Simulation summary

Q: What does r2SCAN meta-GGA give for Be₂TeS (I4̄2d) (T = 300 K)?
A: The frequency below which heat is carried in 100 nm grains (50%) is 87 cm-1 and the frequency below which heat is carried in 100 nm grains (90%) is 222 cm-1.

Task: estimate the r2SCAN+rVV10 result for BaY₂Te₄ (Cmcm) (T = 600 K).
Answer: frequency below which heat is carried in 100 nm grains (50%) 52 cm-1 and frequency below which heat is carried in 100 nm grains (90%) 123 cm-1

Task: estimate the r2SCAN meta-GGA result for La₃BO₃N₂ (Pnma) (T = 600 K).
Answer: frequency below which heat is carried in 100 nm grains (50%) 66 cm-1 and frequency below which heat is carried in 100 nm grains (90%) 352 cm-1

Task: estimate the r2SCAN meta-GGA result for Y₂MnS₄ (Fd3̄m) (T = 600 K).
Answer: frequency below which heat is carried in 100 nm grains (50%) 54 cm-1 and frequency below which heat is carried in 100 nm grains (90%) 136 cm-1

Q: What does r2SCAN+rVV10 give for CdZnTeSe (I2₁2₁2₁) (T = 300 K)?
A: The frequency below which heat is carried in 100 nm grains (50%) is 37 cm-1 and the frequency below which heat is carried in 100 nm grains (90%) is 98 cm-1.

Q: What does r2SCAN meta-GGA give for Mn₃B₄ (Immm) (T = 300 K)?
A: The frequency below which heat is carried in 100 nm grains (50%) is 160 cm-1 and the frequency below which heat is carried in 100 nm grains (90%) is 245 cm-1.

Q: What does r2SCAN+rVV10 give for Ag₂AlTe₃ (Cc) (T = 300 K)?
A: The frequency below which heat is carried in 100 nm grains (50%) is 23 cm-1 and the frequency below which heat is carried in 100 nm grains (90%) is 79 cm-1.

Task: estimate the r2SCAN meta-GGA result for SrBiO2Br (Cmcm) (at 600 K).
Answer: frequency below which heat is carried in 100 nm grains (50%) 55 cm-1 and frequency below which heat is carried in 100 nm grains (90%) 380 cm-1

Q: What does r2SCAN meta-GGA give for CuFe₂Rh₃S₈ (R3m) (T = 300 K)?
A: The frequency below which heat is carried in 100 nm grains (50%) is 68 cm-1 and the frequency below which heat is carried in 100 nm grains (90%) is 137 cm-1.

Q: What does r2SCAN meta-GGA give for YCuZnP2 (P3m1) (at 300 K)?
A: The frequency below which heat is carried in 100 nm grains (50%) is 73 cm-1 and the frequency below which heat is carried in 100 nm grains (90%) is 152 cm-1.

Task: estimate the r2SCAN+rVV10 result for GeS₂ (P4₂/nmc) (T = 600 K).
Answer: frequency below which heat is carried in 100 nm grains (50%) 87 cm-1 and frequency below which heat is carried in 100 nm grains (90%) 156 cm-1

Q: What does r2SCAN meta-GGA give for BaPr₂ZnS₅ (I4/mcm) (T = 300 K)?
A: The frequency below which heat is carried in 100 nm grains (50%) is 48 cm-1 and the frequency below which heat is carried in 100 nm grains (90%) is 150 cm-1.

Q: What does r2SCAN+rVV10 give for Ba2SnBiAs (P21/m) (at 300 K)?
A: The frequency below which heat is carried in 100 nm grains (50%) is 26 cm-1 and the frequency below which heat is carried in 100 nm grains (90%) is 88 cm-1.

Task: estimate the r2SCAN+U+rVV10 result for FeIrBr₆ (P3̄1c) (T = 300 K).
Answer: frequency below which heat is carried in 100 nm grains (50%) 40 cm-1 and frequency below which heat is carried in 100 nm grains (90%) 82 cm-1

Task: estimate the r2SCAN+rVV10 result for Cu₂MnGaTe₄ (I4̄2m) (T = 300 K).
Answer: frequency below which heat is carried in 100 nm grains (50%) 41 cm-1 and frequency below which heat is carried in 100 nm grains (90%) 91 cm-1

Task: estimate the r2SCAN meta-GGA result for Cu₂Al₂TeSe₃ (C2) (T = 300 K).
Answer: frequency below which heat is carried in 100 nm grains (50%) 45 cm-1 and frequency below which heat is carried in 100 nm grains (90%) 110 cm-1

Task: estimate the r2SCAN meta-GGA result for ScNbSi2O8 (I-4m2) (at 300 K).
Answer: frequency below which heat is carried in 100 nm grains (50%) 141 cm-1 and frequency below which heat is carried in 100 nm grains (90%) 341 cm-1

Task: estimate the r2SCAN+U+rVV10 result for Mn₃PdO₈ (R3̄m) (T = 600 K).
Answer: frequency below which heat is carried in 100 nm grains (50%) 139 cm-1 and frequency below which heat is carried in 100 nm grains (90%) 292 cm-1

Task: estimate the r2SCAN meta-GGA result for Y2P4O13 (C2221) (at 300 K).
Answer: frequency below which heat is carried in 100 nm grains (50%) 56 cm-1 and frequency below which heat is carried in 100 nm grains (90%) 240 cm-1

Q: What does r2SCAN+rVV10 give for αII-VO(PO₄) (T = 300 K)?
A: The frequency below which heat is carried in 100 nm grains (50%) is 107 cm-1 and the frequency below which heat is carried in 100 nm grains (90%) is 385 cm-1.

Q: What does r2SCAN+U give for Ba₂CrTaO₆ (Fm3̄m) (T = 300 K)?
A: The frequency below which heat is carried in 100 nm grains (50%) is 97 cm-1 and the frequency below which heat is carried in 100 nm grains (90%) is 343 cm-1.

Task: estimate the r2SCAN meta-GGA result for TaO₂ (Pbca) (T = 600 K).
Answer: frequency below which heat is carried in 100 nm grains (50%) 82 cm-1 and frequency below which heat is carried in 100 nm grains (90%) 304 cm-1

Task: estimate the r2SCAN meta-GGA result for Yb2O2(CN2) (P-3m1) (at 300 K).
Answer: frequency below which heat is carried in 100 nm grains (50%) 84 cm-1 and frequency below which heat is carried in 100 nm grains (90%) 172 cm-1

Q: What does r2SCAN meta-GGA give for SrY₂Si₃O₁₀ (P1̄) (T = 300 K)?
A: The frequency below which heat is carried in 100 nm grains (50%) is 70 cm-1 and the frequency below which heat is carried in 100 nm grains (90%) is 211 cm-1.

Task: estimate the r2SCAN meta-GGA result for Y₃IrO₆ (R3̄) (T = 600 K).
Answer: frequency below which heat is carried in 100 nm grains (50%) 65 cm-1 and frequency below which heat is carried in 100 nm grains (90%) 178 cm-1

Q: What does r2SCAN meta-GGA give for CsH2AsO4 (Fdd2) (at 300 K)?
A: The frequency below which heat is carried in 100 nm grains (50%) is 34 cm-1 and the frequency below which heat is carried in 100 nm grains (90%) is 323 cm-1.

Q: What does r2SCAN meta-GGA give for BaSi(PO₄)₂ (C2/m) (T = 300 K)?
A: The frequency below which heat is carried in 100 nm grains (50%) is 164 cm-1 and the frequency below which heat is carried in 100 nm grains (90%) is 465 cm-1.

Q: What does r2SCAN+U+rVV10 give for CoAuF6 (P-1) (at 300 K)?
A: The frequency below which heat is carried in 100 nm grains (50%) is 50 cm-1 and the frequency below which heat is carried in 100 nm grains (90%) is 199 cm-1.

Task: estimate the r2SCAN+rVV10 result for InSiS₃ (C2/m) (T = 300 K).
Answer: frequency below which heat is carried in 100 nm grains (50%) 94 cm-1 and frequency below which heat is carried in 100 nm grains (90%) 368 cm-1

Q: What does r2SCAN meta-GGA give for EuAl₂S₄ (Cccm) (T = 300 K)?
A: The frequency below which heat is carried in 100 nm grains (50%) is 131 cm-1 and the frequency below which heat is carried in 100 nm grains (90%) is 280 cm-1.

Q: What does r2SCAN+rVV10 give for SrAgBiSe3 (P21/m) (at 300 K)?
A: The frequency below which heat is carried in 100 nm grains (50%) is 30 cm-1 and the frequency below which heat is carried in 100 nm grains (90%) is 110 cm-1.

Task: estimate the r2SCAN+U result for Ba₂FeScO₆ (Fm3̄m) (T = 600 K).
Answer: frequency below which heat is carried in 100 nm grains (50%) 86 cm-1 and frequency below which heat is carried in 100 nm grains (90%) 287 cm-1